Zn3MgS4 in P-43m by HSEsol → total magnetic moment per formula unit 0.00 μB
ZnCdMgF6 in P42nm by r2SCAN → total spin moment 0.00 μB per formula unit
corundum-type In2O3 in R-3c by r²SCAN+rVV10 → magnetic moment 0.00 μB/formula unit
Sn4Fe3Ru in R3 by TPSS (remark: another spin order may be lower) → total magnetic moment per formula unit 4.62 μB
GaHf2 in I4/mcm by r²SCAN+rVV10 → magnetic moment 0.00 μB per formula unit
AgCsS3 in C2/c by r²SCAN+rVV10 → net magnetisation 0.00 μB per formula unit
alpha-MnTe in P63/mmc by PBE → total spin moment 0.00 μB/formula unit
Al2BeSiAs4 in I-4 by r2SCAN → M_tot per f.u. 0.00 Bohr magnetons
UAc2KS6 in R3 by r²SCAN+rVV10 → total magnetic moment per formula unit 1.0 μB
Al3Mn2Y in P6/mmm by PBEsol (remark: another spin order may be lower) → M_tot per f.u. 5.02 Bohr magnetons
NiCu2O3 in Pmmn by r2SCAN (remark: not the ground state) → total magnetic moment 2.49 μB/formula unit
barium manganese tetrafluoride in I4/mcm by r²SCAN+U → total magnetic moment 0.00 μB/formula unit